r²SCAN gives SrCu5P2 [Immm] a bulk modulus B of 105 GPa.
r2SCAN with HSE06 band edges predicts that C on N's site in SrMoN3 [P1] (site 1a at 0.65 0.38 0.68, in equilibrium with the phases into which the crystal would decompose) has an E_form (E_F at midgap) of 1.09 eV.